V2Pd3 [I4/mmm, No. 139] was studied in GGA-PBEsol, where its frequency of the lowest Γ-point optical mode (negative values denote imaginary frequencies) equals 96.65 cm-1.
Within HSEsol, Li2Bi2Nb2O9 [P-3c1] is found to have a mean atomic volume of 13.6 Å³/atom.
Within r2SCAN meta-GGA, Gd2HfO5 [Cmcm, No. 63] is found to have a K/μ of 3.31, a longitudinal wave speed cL of 5.29 km s⁻¹, a shear wave velocity of 2.45 km s⁻¹, a vm of 2.76 km s⁻¹, a θD of 327 K and a glass limit of κ_lat of 0.89 W/(m·K).
Within r²SCAN+DMFT at 600 K, Mg5Nb3O12 [R3c] (double counting: following, bands: r2scan, kelvin: 600) is found to have a smaller of the magnetic-ion shares of the valence and conduction band edge states in DMFT, taken as 0 when no gap exists or a wide band sets it of 0.00 %.
Hg2MgZn3S6 [Cm, No. 8] ([001], [010] shear strain component = +6.75%) was studied in PET-OMat-S (machine-learned potential), where its frequency of the lowest Γ-point optical mode (negative values denote imaginary frequencies) equals 22.18 cm-1.
Within r²SCAN with HSE06 band edges, the Zn_Mg defect in ordered Mg0.5Hg0.25Zn0.25S [I-42m, No. 121] (at the allowed chemical potentials that minimize its formation energy) (remark: further charges may be stable) is found to have an energy of defect formation with the Fermi level at the gap centre of 0.02 eV.
Within r²SCAN+rVV10, C2H8Cl2N4NiS2 [Cc, No. 9] is found to have a fully spin-polarised energy range at the top of the valence band of 0.28 eV and an opposite-spin conduction band edge above the CBM of 2.22 eV.
HfTi2C [Cmmm] was studied in r2SCAN meta-GGA, where its enthalpy of formation equals -0.50 eV atom⁻¹.